First-principles data

compound	space group	theory	result
cubic BaSnO3	Pm-3m	DFT (PBE)	cell volume V (Z = 1) 75.26 Å³; volume per atom 15.05 Å³
CrLi8	I4/mmm	HSEsol	conventional cell volume 350.7 Å³; number of formula units Z 2
hcp Nb	P6_3/mmc	SCAN	unit cell volume 36.80 Å³; number of atoms in the cell 2; volume per atom 18.40 Å³
Hf3TaN	Pm-3m	SG4	cell volume 85.38 Å³; number of formula units Z 1; volume per atom 17.08 Å³
MoRh2Al	P4/mmm	DFT (r2SCAN)	cell volume V (4 atoms) 55.38 Å³
Ta4AlC3 MAX phase	-	DFT (r2SCAN)	unit-cell volume (16 atoms) 204.5 Å³
TaTiSi	I4/mmm	DFT (r2SCAN)	unit cell volume 186.6 Å³; number of formula units Z 4
ordered AlAs0.2Sb0.8	Cm	SOGGA	unit cell volume (20 atoms) 554.2 Å³